Formula	Space group	Method	Result
orthorhombic CdBeS2	Pna21, no. 33	r2SCAN	refractive index for light polarized along the a axis 2.267; refractive index n_b (E ∥ b) 2.325; refractive index for polarisation parallel to the c-axis 2.322
Ga2TeSe2	Cc	r2SCAN	refractive index with the optical electric field at polar angle 72° from the z-axis and azimuthal angle 0° from the x-axis 2.685; refractive index n_b (E ∥ b) 2.695; refractive index with the optical electric field at polar angle 18° from the z-axis and azimuthal angle 180° from the x-axis 2.780
BaGeB2S6	P1	r2SCAN	refractive index with the optical electric field at polar angle 67° from the z-axis and azimuthal angle 167° from the x-axis 2.344; refractive index with the optical electric field at polar angle 81° from the z-axis and azimuthal angle −99° from the x-axis 2.371; refractive index with the optical electric field at polar angle 25° from the z-axis and azimuthal angle 11° from the x-axis 2.465
monoclinic Ba2SnOF6	Cc, no. 9	r2SCAN	refractive index with the optical electric field at polar angle 56° from the z-axis and azimuthal angle 0° from the x-axis 1.568; refractive index n_b (E ∥ b) 1.579; refractive index with the optical electric field at polar angle 34° from the z-axis and azimuthal angle 180° from the x-axis 1.613